First-principles data

Br2 Ca1 I2 Rb2 (I4/mmm, #139) by r2SCAN+rVV10 → E(VB) − E(VB−1) 0.00 eV
barium yttrium aluminum sulfide (Ba$_{2}$YAlS$_{5}$) (Cmc2$_{1}$, #36) by r2SCAN+rVV10 → E(VB) − E(VB−1) 0.00 eV
thallium barium rhenium oxide (TlBa$_{2}$ReO$_{6}$) (R$\bar{3}$, #148) by DFT-r2SCAN → E(VB) − E(VB−1) 0.89 eV
sodium thallium indium oxide (Na$_{4}$TlIn$_{3}$O$_{8}$) (R$\bar{3}$m, #166) by DFT-r2SCAN → E(VB) − E(VB−1) 0.00 eV
barium copper zirconium selenide (Ba$_{2}$Cu$_{2}$ZrSe$_{5}$) (C2/m, #12) by r2SCAN+rVV10 → E(VB) − E(VB−1) 0.03 eV
Sr5Mo2N7 (P-1) by DFT-r2SCAN → E(VB) − E(VB−1) 1.19 eV
C18H14N4S3 (C2/c) by r2SCAN+rVV10 → E(VB) − E(VB−1) 0.24 eV
ordered Hg$_{0.5}$Zn$_{0.5}$S (I$\bar{4}$2d, #122) by DFT-r2SCAN → E(VB) − E(VB−1) 0.00 eV
Cs5ReO6 (C2/m) by DFT-r2SCAN → E(VB) − E(VB−1) 0.01 eV
SrBi2O3(TeO3) (R3) by DFT-r2SCAN → E(VB) − E(VB−1) 0.37 eV
Br2 Hg1 O2 Ra2 (C2/m, #12) by r2SCAN+rVV10 → E(VB) − E(VB−1) 0.00 eV
phosphorus (Amm2, #38) by r2SCAN+rVV10 → E(VB) − E(VB−1) 0.62 eV
gallium tin tantalum oxide (GaSnTaO$_{6}$) (P$\bar{3}$1c, #163) by DFT-r2SCAN → E(VB) − E(VB−1) 0.00 eV
gold(I) chloride (P4$_{2}$/ncm, #138) by r2SCAN+rVV10 → E(VB) − E(VB−1) 0.00 eV
aluminum oxyhydroxide (Pmn2$_{1}$, #31) by DFT-r2SCAN → E(VB) − E(VB−1) 0.20 eV
TlYSeS (P63mc) by r2SCAN+rVV10 → E(VB) − E(VB−1) 0.79 eV
Au2 Ge1 S2 Se2 Sr1 (C2, #5) by r2SCAN+rVV10 → E(VB) − E(VB−1) 0.94 eV
magnesium mercury tin sulfide (MgHgSnS$_{4}$) (Imma, #74) by DFT-r2SCAN → E(VB) − E(VB−1) 0.03 eV
thallium yttrium neptunium oxide (Tl$_{2}$YNpO$_{8}$) (Cmmm, #65) by DFT-r2SCAN → E(VB) − E(VB−1) 0.25 eV
indium tin sulfide (In$_{4}$SnS$_{4}$) (Pa$\bar{3}$, #205) by r2SCAN+rVV10 → E(VB) − E(VB−1) 0.00 eV
thallium mercury zirconium chloride (Tl$_{2}$HgZrCl$_{6}$) (R3, #146) by r2SCAN+rVV10 → E(VB) − E(VB−1) 0.38 eV
sodium terbium scandium sulfide (Na$_{4}$Tb$_{3}$ScS$_{8}$) (R$\bar{3}$m, #166) by DFT-r2SCAN → E(VB) − E(VB−1) 0.00 eV
As1 O5 Ta1 (P4/n, #85) by DFT-r2SCAN → E(VB) − E(VB−1) 0.00 eV
zinc pyrophosphate (P$\bar{1}$, #2) by DFT-r2SCAN → E(VB) − E(VB−1) 0.33 eV
Rb3TbY2Te6 (C2/m) by r2SCAN+rVV10 → E(VB) − E(VB−1) 0.00 eV
Cs2HfCl4F2 (C2/m) by r2SCAN+rVV10 → E(VB) − E(VB−1) 0.04 eV
Ge1 Na2 S4 Si1 (Pmn2$_{1}$, #31) by DFT-r2SCAN → E(VB) − E(VB−1) 0.00 eV
C$_{19}$H$_{16}$N$_{2}$O$_{4}$ (P1, #1) by r2SCAN+rVV10 → E(VB) − E(VB−1) 0.49 eV
FrGaHP3O10 (C2) by DFT-r2SCAN → E(VB) − E(VB−1) 0.08 eV
YAgSnS3 (Pnma) by DFT-r2SCAN → E(VB) − E(VB−1) 0.00 eV
Cu10 Hg3 S20 Sn5 Zn2 (C2, #5) by DFT-r2SCAN → E(VB) − E(VB−1) 0.00 eV